First-principles data

r²SCAN gives Mn2Ni6PdPt5Ru2 in Fmm2 a volume of the unit cell of 861.1 Å³ and a number of atoms in the cell of 64.
HSE predicts that Rb3Ag3Sb2 in R-3m has a volume of the unit cell (hexagonal axes) of 840.0 Å³, a number of atoms in the cell of 24 and a volume per atom of 35.00 Å³.
PET-OMat-S (machine-learned potential) gives HfInZn in I4mm a volume of the unit cell of 119.4 Å³ and a number of atoms in the cell of 6.
r²SCAN predicts that Co3Fe2Si in P-3m1 has a volume of the unit cell (6 atoms) of 66.96 Å³.
r²SCAN gives Ir3Mg2Nb2 in R-3m a volume of the unit cell (hexagonal axes, Z = 3) of 370.0 Å³.
r²SCAN predicts that AsBaBiO6 in P312 has a volume of the unit cell (9 atoms) of 139.6 Å³.
WC gives Ba2Mg2BiSbH2 in P21/m a volume of the unit cell of 402.3 Å³, a number of formula units Z of 2 and a volume per atom of 25.14 Å³.
GGA-PBE gives PdPtTe2 in P-3m1 a volume of the unit cell (Z = 1) of 88.82 Å³.
r²SCAN+rVV10 gives 4H-Ge in P63/mmc a volume of the unit cell of 180.6 Å³, a number of atoms in the cell of 8 and a volume per atom of 22.57 Å³.
PET-OMat-S (machine-learned potential) predicts that CsRbCl2 in P4/mmm has a volume of the unit cell of 165.1 Å³ and a number of formula units Z of 1.
r²SCAN predicts that CCo3In in Pm-3m has a volume of the unit cell (Z = 1) of 56.00 Å³.
GGA-PBEsol predicts that In3K2 in I4/mmm has a volume of the unit cell (Z = 4) of 702.4 Å³ and a volume per atom of 35.12 Å³.
r²SCAN gives CaH6K2Mg in Fm-3m a volume of the unit cell (Z = 4) of 597.6 Å³ and a volume per atom of 14.94 Å³.
r²SCAN+U gives CrF6Pd in P-1 a volume of the unit cell of 95.76 Å³ and a number of atoms in the cell of 8.
r²SCAN+rVV10 gives Bi2CNb2 in R-3m a volume of the unit cell (hexagonal axes) of 312.0 Å³ and a number of formula units Z of 3.
r²SCAN gives InMg5 in Cm a volume of the unit cell (Z = 2) of 271.2 Å³.
BEEF-vdW predicts that Cu2La in P6/mmm has a volume of the unit cell (Z = 1) of 64.50 Å³ and a volume per atom of 21.50 Å³.
HSE gives CdGe2 in R-3m a volume of the unit cell (hexagonal axes) of 204.5 Å³, a number of formula units Z of 3 and a volume per atom of 22.72 Å³.
r²SCAN predicts that SbSc2Sn in R-3m has a volume of the unit cell (hexagonal axes, 12 atoms) of 305.5 Å³ and a volume per atom of 25.46 Å³.
r²SCAN predicts that YTh4CoPd14 in C2/m has a volume of the unit cell of 720.0 Å³ and a number of atoms in the cell of 40.
r²SCAN predicts that C2Mn5 in C2/c has a volume of the unit cell (Z = 4) of 289.5 Å³.
rev-vdW-DF2 gives RbAgCaH4 in I4mm a volume of the unit cell (Z = 2) of 258.9 Å³.
PBE+D3(BJ) predicts that 2H-Se2V has a volume of the unit cell (Z = 2) of 115.1 Å³.
MS2 predicts that Al2TaZn in P4/mmm has a volume of the unit cell of 60.58 Å³, a number of formula units Z of 1 and a volume per atom of 15.15 Å³.
MACE-MPA-0 (machine-learned potential) gives Ge2Zr in P2_1/m a volume of the unit cell (6 atoms) of 109.3 Å³ and a volume per atom of 18.22 Å³.
r²SCAN+U+rVV10 gives BiF8Mn in C2 a volume of the unit cell (Z = 2) of 265.6 Å³.
GGA-PBE gives BrCo2P in P-6m2 a volume of the unit cell of 57.93 Å³ and a number of formula units Z of 1.
PET-OMat-S (machine-learned potential) predicts that NiSiZr in P4/nmm has a volume of the unit cell (Z = 2) of 91.55 Å³.
r²SCANh predicts that BeCdGe2P4 in I-4 has a volume of the unit cell of 316.5 Å³, a number of formula units Z of 2 and a volume per atom of 19.78 Å³.
PET-OMat-S (machine-learned potential) predicts that AuCu3-type YSn3 in Pm-3m has a volume of the unit cell (Z = 1) of 105.4 Å³ and a volume per atom of 26.36 Å³.
r²SCAN predicts that LiMgO4Rh in Imma has a volume of the unit cell of 301.3 Å³ and a number of formula units Z of 4.
PBEsol+D3 predicts that HgMgP4Pb2 in I-4 has a volume of the unit cell (16 atoms) of 413.0 Å³ and a volume per atom of 25.81 Å³.